At the DFT (r2SCAN) level, Bi₂PtSc₄ [No. 140] shows a crystal density of 7.65 g/cm³ and a cohesive energy (E_coh) of 4.68 eV atom⁻¹.
At the r2SCAN+rVV10 level, Pt₃K [No. 221] (no spin) shows a crystal density of 15.13 g/cm³, a cohesive energy (E_coh) of 4.44 eV atom⁻¹ and a total DOS at the Fermi energy of 0.765 per eV per atom.
According to DFT (r2SCAN), AuLiAs₂I₈ [No. 2] has a crystal density of 4.94 g/cm³, an energy above the convex hull of competing phases of 33 meV per atom and a cohesive energy (E_coh) of 2.09 eV atom⁻¹.
At the r2SCAN+rVV10 level, CrCa₃N₃ [No. 148] shows a crystal density of 3.35 g/cm³, an energy above the convex hull of competing phases of 12 meV per atom and a cohesive energy (E_coh) of 4.67 eV atom⁻¹.
According to r2SCAN+rVV10, BaC6 [P63/mmc] has a crystal density of 4.09 g/cm³, an energy above the convex hull of competing phases of -46 meV per atom, a cohesive energy (E_coh) of 7.09 eV atom⁻¹ and a total DOS at the Fermi energy of 0.21 per eV per atom.
According to DFT (r2SCAN), MgCs₄C₁₆ [No. 164] has a crystal density of 2.52 g/cm³, an energy above the convex hull of competing phases of 39 meV per atom and a total DOS at the Fermi energy of 0.33 per eV per atom.
According to DFT (r2SCAN), Cr₂La₂As₂O₃ [No. 139] has a crystal density of 6.33 g/cm³ and a cohesive energy (E_coh) of 5.50 eV atom⁻¹.
According to DFT (r2SCAN), ScLiGeO₄ [No. 91] has a crystal density of 4.14 g/cm³, an energy above the convex hull of competing phases of 61 meV per atom and a cohesive energy (E_coh) of 5.61 eV atom⁻¹.